formula & symmetry & case & method & remark & result \\
\hline
GeRuS & Pmn2₁, orthorhombic & negative charge carriers (e⁻) & r²SCAN + spin-orbit coupling & The undoped crystal's own electrons and holes change the coefficient by 10 μV/K or more up to 10¹⁸ per cm³ at 600 K and up to 10¹⁹ at 900 K, and the second set's often at heavier doping and lower temperature too. Those values hang on the gap, and on giving electrons and holes the same relaxation time. r2SCAN usually makes a gap too narrow. HSE06 gives these bands a gap of 1.34 eV & Seebeck coefficient at 900 K (doping 1e+18 per cm³) -176 μV/K; Seebeck coefficient at 900 K (doping 1e+19 per cm³) -424 μV/K; Seebeck coefficient at 900 K (doping 1e+20 per cm³) -367 μV/K; Seebeck coefficient at 900 K (doping 1e+21 per cm³) -184 μV/K \\
Ag₅AuTe₃ (silver gold telluride) & C2/c, monoclinic & - & r2SCAN & - & states at Fermi level with spin-orbit coupling 0.04 per eV per atom \\
HfSnS3 & Pnma & at 600 K & r²SCAN+rVV10 & - & frequency below which heat is carried (50%) 37 cm-1; frequency below which heat is carried (90%) 111 cm-1 \\
CoAuSn₂ intermetallic & P3̄m1, trigonal & - & PBEsol & - & net magnetic moment 0.00 μB/atom \\
Sc₂RuGe₂ (scandium ruthenium germanide) & P4/mbm, tetragonal & - & r2SCAN & - & computed band gap 0.00 eV \\
SrCuMnS₃ (strontium copper manganese sulfide) & P2₁/m, monoclinic & - & r2SCAN & - & net magnetic moment 0.00 μB/atom \\
MoNiB₂ (molybdenum nickel boride) & P2₁/m, monoclinic & - & r2SCAN & - & states at the Fermi level 0.25 per eV per atom \\
SbSeS₅ & P1, triclinic & - & r²SCAN+rVV10 & - & nearest neighbours (S–S) 2.04 Å; nearest neighbours (Se–S) 2.20 Å; nearest neighbours (Sb–S) 2.46 Å \\
U3Sb4 & I-43d & - & r²SCAN+rVV10 & - & colour CIELAB (L*) 75; colour CIELAB (a*) 1; colour CIELAB (b*) 2; colour CIELAB (C*) 2 \\
Rb₂In₂(Te₄O₁₀)(TeO₃)₂ & P1̄, triclinic & Sn at the In position, position 1a, x/a = 0, y/b = 0, z/c = 0 & r²SCAN with HSE06 band edges & - & unpaired electrons (charge +1) 0.00; unpaired electrons (charge 0) 1; unpaired electrons (charge -1) 0.00 \\
La₄Pd₅Au₂ intermetallic & P2/m, monoclinic & - & r2SCAN & - & elastic constant (C44) 27.9 GPa; elastic constant (C55) 20.9 GPa; elastic constant (C66) 23.3 GPa; elastic constant (C15) -8.4 GPa; elastic constant (C25) 1.4 GPa; elastic constant (C35) -0.4 GPa \\
ZnAu₂O₄ (zinc gold oxide) & I4₁/amd, tetragonal & calculated at 600 K & r2SCAN & - & cubic forces at classical thermal displacements percent of harmonic 22; four phonon percent of heat carrying phonons scattering 21; tunnelling percent of conductivity 12 \\
PtCoO₂ (platinum cobalt oxide) & R3̄m, rhombohedral & uniaxial strain ε = -2% along [11̄00] & r²SCAN+SOC & - & density of states within about 0.2 eV of the Fermi level 0.118 states/eV per atom \\
Dy₁₅Mg₂I₁₆Cl₃₁ & P1, triclinic & - & HSE06 & 4f levels left out & computed band gap with spin-orbit coupling 2.52 eV \\
B₂AsP & I4̄2d, tetragonal & temperature: 300 & Boltzmann equation in the hybrid HSE06 & - & mean lattice thermal conductivity in HSE06 at 300 K 292.3 W/(m K); lattice thermal conductivity in its worst direction at 300 K by the Boltzmann equation in HSE06 290.59 W/(m K); ratio of the best direction's lattice thermal conductivity to the worst's at 300 K by the Boltzmann equation in HSE06 1.01; mean width of the phonons, as a share of their frequency, at 300 K by the Boltzmann equation in HSE06 0.10 %; share of the lattice thermal conductivity that is tunnelling between modes at 300 K by the Boltzmann equation in HSE06 0.00 % \\
LaRh₂Al₂ intermetallic & I4/mmm, tetragonal & - & r2SCAN & - & bulk modulus 116 GPa \\
Ba₂Ni₃ intermetallic & P3̄m1, trigonal & - & rMS-RPBEl & - & formation energy -0.01 eV/atom \\
VCrRuGa intermetallic & F4̄3m, cubic & (110) slab, film 4.2 angstroms in thickness & PBEsol+SOC & doubtful & work function 4.71 eV \\
Ba₂CeZnS₅ (barium cerium zinc sulfide) & Cmc2₁, orthorhombic & - & r²SCAN+rVV10 & - & mean Bader charge (Ba) 1.49 e; mean Bader charge (Ce) 1.95 e; mean Bader charge (Zn) 0.90 e; mean Bader charge (S) -1.16 e \\
PbTi₃O₇(100) [P2₁/m]/Ta₃N₅(001) [Cmcm] & - & - & r²SCAN+rVV10 & - & work of separation 1.60 J/m²; shortest distance across 2.03 Å; interface dipole -1.64 eV \\
PbGeI₄ & C2/m, monoclinic & free-standing 2D crystal, 4-layer & r²SCAN+rVV10 & - & computed smallest direct gap 2.422 eV \\
Ag₂Si₃ (silver silicide) & P6₃/mmc, hexagonal & - & PET-OMAD-S (machine-learned potential) & without LO-TO splitting & highest zone-center phonon frequency 423 cm-1 \\
Ca₄SeS₃ & P4/mmm, tetragonal & holes & r²SCAN + spin-orbit coupling & - & Seebeck coefficient at 900 K (doping 1e+18 per cm³) 658 μV/K; Seebeck coefficient at 900 K (doping 1e+19 per cm³) 460 μV/K; Seebeck coefficient at 900 K (doping 1e+20 per cm³) 269 μV/K; Seebeck coefficient at 900 K (doping 1e+21 per cm³) 116 μV/K \\
Cs3NaMoWO8 & P3m1 & -1% biaxial strain in the (0001) plane & r2SCAN & - & static dielectric constant 7.6 \\